Computed values

## ordered HfS0.5Se1.5 in Pm
rVV10 results
cell volume V: 150.4 Å³
number of atoms in the cell: 6

## SrGa2Al2 intermetallic in Imm2
DFT (PBEsol) results
cell volume V (Z = 2): 212.8 Å³
volume per atom: 21.28 Å³

## FeSbS in P21/c
r2SCAN meta-GGA results
cell volume V (Z = 4): 197.4 Å³

## Fe6As2P in Imm2
DFT (PBE) results
cell volume V (36 atoms): 429.5 Å³

## rock-salt SnTe in Fm-3m
DFT (PBEsol) results
cell volume V (8 atoms): 245.9 Å³
volume per atom: 30.73 Å³

## Y11Cu4Al9 intermetallic in Cmmm
r2SCAN meta-GGA results
cell volume V (Z = 2): 1058 Å³

## L12 InPt3 in Pm-3m
r2SCAN meta-GGA results
cell volume V (4 atoms): 64.73 Å³

## SnMg2SiN4 in Pm
DFT (PBE) results
cell volume V: 101.5 Å³
number of formula units Z: 1

## Ag2IrGa intermetallic in P21/m
r2SCAN meta-GGA results
cell volume V: 764.2 Å³
number of atoms in the cell: 48

## Mo6PbSn intermetallic in Pm-3
DFT (PBE) results
cell volume V: 136.6 Å³
number of atoms in the cell: 8

## FeNF3 in I41md
r2SCAN+U results
cell volume V (40 atoms): 562.0 Å³
volume per atom: 14.05 Å³

## Tl3TaSe4 (thallium tantalum selenide) in I-43m
PET-MAD-S 1.6 (machine-learned potential) results
cell volume V (Z = 2): 506.6 Å³